First-principles data

1. ScInCS (P2/m, no. 10): PET-MAD-S 1.6 (machine-learned potential) cell volume (8 atoms) 127.8 Å³, volume per atom 15.98 Å³
2. TiSi2O3N2 (Cmcm, no. 63): r2SCAN meta-GGA cell volume (Z = 4) 315.8 Å³, volume per atom 9.870 Å³
3. Sb8Se5STe6 (P1, no. 1): PET-OMAD-S+D3(BJ) (machine-learned potential) cell volume 539.5 Å³, number of formula units Z 1
4. AlIn3O6 (Cm): SevenNet-l3i5 (machine-learned potential) cell volume 255.8 Å³, number of formula units Z 2